{"formula": "Sc2S5", "sg": "Immm", "xc": "r2SCAN+rVV10", "density [g/cc]": 2.46, "decomposition energy (negative if stable) [meV per atom]": 266, "cohesive energy [eV/atom]": 4.72}
{"formula": "amorphous Zn43Sn37In20 oxide", "xc": "r2SCAN+rVV10", "remark": "a learned potential made the glass", "density [g/cc]": 6.39}